First-principles data

According to PET-OMat-S (machine-learned potential), InGeSn<sub>4</sub>Te<sub>6</sub> (C2/m) (remark: doubtful: the cell and its end members may not have kept one structure) has an energy of mixing from InSn2Te3 and GeSn2Te3 in the P-3m1 structure of -1.093 meV/atom.